DFT results

compound	space group	system	method	remark	result
Ag2InTe3	Imm2	-	DFT-r2SCAN	-	density ρ 5.99 g/cm³; cohesive energy (E_coh) 2.72 eV per atom; density of states at the Fermi level 0.516 per eV per atom
PbBi6S10	R-3m	-	r2SCAN+rVV10	-	convex hull distance ΔE_hull 31 meV/atom; cohesive energy (E_coh) 3.34 eV per atom; density ρ 6.66 g/cm³; ΔHf (incl. SOC) -0.324 eV per atom
Fe5Ge	P-3m1	-	PBEsol+DMFT	-	largest lasting magnetic moment of any d shell in the paramagnetic regime 2.264 μB; max. instantaneous d moment 2.566 μB
Mn3Ni3AsP2	P-62m	-	DFT-r2SCAN	-	atomic volume 13 Å^3/atom
Ti5Pb	Cmmm	-	DFT-PBEsol	-	atomic volume 18 Å^3/atom
chalcopyrite ZnGeSb2	-	+1.5% biaxial strain in the (001) plane	DFT-r2SCAN	-	E(ε) − E(0) 3.252 meV/atom; average in-plane stress (tensile positive) 1.175 GPa
MnAsO4·H2O	C2/c	at 300 K	r2SCAN+U	-	phonon frequency below which 50% of the heat is carried for a grain size of 100 nm 82 cm-1; phonon frequency below which 90% of the heat is carried for a grain size of 100 nm 209 cm-1
SnS2 on WSe2	-	-	HSE06 with r2SCAN's spin-orbit shift	-	calculated band gap Eg of WSe2 1.720 eV; calculated band gap Eg of SnS2 2.457 eV
trigonal Tm2O2S(0001) on top of orthorhombic Sr2Si(001)	-	-	r2SCAN+rVV10	-	separation work 0.67 J m⁻²; minimum atom–atom distance between film and substrate 2.54 Å; interface dipole 0.45 eV
Mg3CdSTe3	R3m	-	B3LYP	without LO-TO splitting	ω_max(Γ) 282 cm-1
Fr2CuBrCl6	I4/mmm	-	r2SCAN+rVV10 shifted to the HSE06 gap	-	absorption threshold for vertical transitions at α = 10 μm⁻¹ 1.48 eV; theoretical maximum power conversion efficiency of a 0.5 μm thick solar cell from direct absorption 32.3 %
NiTa3S6	P6322	(10-10) surface, ending in NiTa2S4 over Ta2S4	DFT-r2SCAN	-	average surface stress (fxx + fyy)/2 (positive in tension) -0.1 N/m
Ba2Tb2Cu2Ti2O11	P4/mmm	-	DFT-HSE06	4f levels left out	calculated E_gap 2.8 eV
Ti2AlN on AlGaN2(0001)	-	-	r2SCAN with HSE06 band edges	this method failed its lab check	n-type Schottky barrier 2.35 eV; p-type Schottky barrier 1.83 eV
Na2CaP4O12	P4/nbm	-	DFT-r2SCAN	-	ΔHf -2.6 eV per atom
Ba2Te3	P-1	-	r2SCAN+rVV10	-	K0 29 GPa